CdNi2Cl6 [P-31m, #162] by r²SCAN+U+rVV10 -> magnetic moment 0.00 μB per formula unit
CrAlSe3 [Cmc21, #36] by r²SCAN+rVV10 -> magnetic moment 3.0 μB per formula unit
VS2 [Cmce] by r²SCAN+D3(BJ) (remark: another spin order may be lower) -> magnetic moment 0.97 μB per formula unit
CaO2 [I4/mmm] by r²SCAN+rVV10 -> magnetic moment 0.00 μB per formula unit
FePb4S2Te3 [I4mm, #107] by r2SCAN (remark: another spin order may be lower) -> magnetic moment 4.00 μB per formula unit
PrPd3Sb2 [C2/m, #12] by r2SCAN (remark: 4f moments left out) -> magnetic moment 0.00 μB per formula unit
AgNi2IO6 [R3, #146] by HISS (remark: not the ground state) -> magnetic moment 4.0 μB per formula unit
RbSc(SO4)2 [C2/m] by r2SCAN -> magnetic moment 0.00 μB per formula unit
Fe2V2O7 [C2/m, #12] by r²SCAN+U -> magnetic moment 0.00 μB per formula unit
GeV2O7 [P-421m] by r2SCAN -> magnetic moment 0.00 μB per formula unit
ZnMoO4 [P2/c, #13] by r²SCAN+D4 -> magnetic moment 0.00 μB per formula unit
NaLa2FeO6 [R-3, #148] by r²SCAN+U -> magnetic moment 0.00 μB per formula unit
Mg5Pd4Pt2Hg [P4mm, #99] by r2SCAN -> magnetic moment 0.00 μB per formula unit
MgThTe3 [Cmcm, #63] by r²SCAN+rVV10 -> magnetic moment 0.00 μB per formula unit
FeCo2Pt2 [I4/mmm] by PBE (remark: another spin order may be lower) -> magnetic moment 7.03 μB per formula unit
NiAs-type CrSe by r2SCAN -> magnetic moment 4.0 μB per formula unit
BiCrO3 [R-3c, #167] by r²SCAN+U -> magnetic moment 0.00 μB per formula unit
anti-CdCl2-type Cs2O [R-3m] by r²SCAN+rVV10 -> magnetic moment 0.00 μB per formula unit
CoTiF8 [C2/m] by r²SCAN+U -> magnetic moment 0.00 μB per formula unit
FeAl [Cmcm, #63] by HSE06 (remark: another spin order may be lower) -> magnetic moment 2.43 μB per formula unit
FeGaSb2O8 [Pmmm] by r²SCAN+U -> magnetic moment 0.00 μB per formula unit
KAlO2 [Pna21, #33] by PBE -> magnetic moment 0.00 μB per formula unit
Cu2Ga2Te3Se [C2, #5] by r2SCAN -> magnetic moment 0.00 μB per formula unit
Ti6IrCu [Pm-3] by r2SCAN -> magnetic moment 0.00 μB per formula unit
Ca2CoCuO4 [Cmmm, #65] by PBEsol+SOC (remark: another spin order may be lower) -> magnetic moment 2.30 μB per formula unit
CoAl2 [I4/mmm, #139] by r2SCAN -> magnetic moment 0.98 μB per formula unit
Ca2Si [Fm-3m, #225] by r2SCAN -> magnetic moment 0.00 μB per formula unit
BaBeF4 [F-43m, #216] by r²SCAN+rVV10 -> magnetic moment 0.00 μB per formula unit
Ti2H3Br3 [Amm2] by HSE06+D3(BJ) -> magnetic moment 0.33 μB per formula unit
Rb2TlCu2F7 [I4/mmm, #139] by r2SCAN -> magnetic moment 0.00 μB per formula unit
Pt2Os3O7 [Pnma] by r2SCAN -> magnetic moment 0.00 μB per formula unit
TiPd2Cu [Pmmn] by r2SCAN -> magnetic moment 0.00 μB per formula unit